compound; space group; system; method; remark; formation energy with Fermi level in mid gap [eV]
CdSiP2; I-42d; O on P's site, in the growth that favours it most; r2SCAN with HSE06 band edges; further charges may be stable; 1.98
Zn3Te2Se; Cc, #9; nitrogen at the selenium position, in the growth limit that most favours this defect; r2SCAN+rVV10 with HSE06 band edges; -; 1.35
Lu3ScO6; R-3, #148; zirconium at the scandium position, Wyckoff site 3b, x = 0, y = 0, z = 0.5, growth conditions minimizing the defect formation energy; r2SCAN with HSE06 band edges; further charges may be stable; -1.29
Li7TaO6; R3; Li vacancy, site 9b at 0.02 0.73 0.56, in the growth that favours it most; r2SCAN with HSE06 band edges; further charges may be stable; -0.37
Sc3InS6; R3, #146; interstitial sulfur, in the growth limit that most favours this defect; r2SCAN with HSE06 band edges; further charges may be stable; 1.15
herzenbergite (SnS); -; interstitial tin, in the growth limit that most favours this defect; r2SCAN+rVV10 with HSE06 band edges; -; 2.51
rocksalt MgO; -; interstitial lithium, in the growth limit that most favours this defect; r2SCAN with HSE06 band edges; -; 2.05
Hf3GeO8; P-43m, #215; interstitial germanium, in the growth limit that most favours this defect; r2SCAN with HSE06 band edges; -; 6.37
NaLuS2; R-3m; Zr on Lu's site, in the growth that favours it most; r2SCAN with HSE06 band edges; further charges may be stable; -0.45
Ag2CdGeTeSe3; Cm, #8; interstitial hydrogen, in the growth limit that most favours this defect; r2SCAN+rVV10 with HSE06 band edges; -; 1.30
antiperovskite Sr3SnO; Pm-3m; B on Sn's site, in the growth that favours it most; r2SCAN+rVV10 with HSE06 band edges; -; 3.03
B1 PbTe; -; lithium at the lead position, in the growth limit that most favours this defect; r2SCAN+rVV10 with HSE06 band edges; -; -0.05